crystal & space group & system & method & remark & result \\
\hline
orthorhombic Hf$_{2}$ON$_{2}$ & No. 73 & - & r2SCAN & - & crystal density 10.51 g/cm³; signed distance to the hull of all other phases (positive above) 10 meV per atom; atomization energy per atom 7.49 eV atom⁻¹ \\
rhombohedral Ir$_{2}$Lu$_{2}$Te & No. 166 & - & r2SCAN, from the Fermi surface & - & mean free-carrier plasma frequency ω$_{pl}$ 2.24 eV \\
Zr4Tc3Pt & Im-3m & - & r2SCAN & - & atomic volume 18 A^3/atom \\
trigonal Al$_{2}$ScN$_{3}$ & No. 156 & +2% uniaxial strain along [0001] & GLLB-SC & - & calculated direct band gap 5.421 eV \\
monoclinic V$_{2}$IBr$_{5}$ & No. 8 & - & r2SCAN+U & the magnetic order is undecided & largest site-resolved magnetic moment 1.88 μB; μ$_{0M}$ 0.19 T; energetic preference for ferromagnetism over the lowest-lying alternative ordering 0.0 meV per magnetic atom \\
trigonal AlScN$_{2}$ & No. 156 & -4.5% biaxial strain in the (0001) plane & GW (G₀W₀@PBEsol) & - & calculated band gap 4.2 eV \\
delta-Al$_{3}$Pd$_{2}$ & No. 164 & - & rev-vdW-DF2 & - & formation energy -0.7 eV atom⁻¹ \\
Na2CuCoF6 & P21/c & - & r2SCAN & - & formation energy -2.4 eV atom⁻¹ \\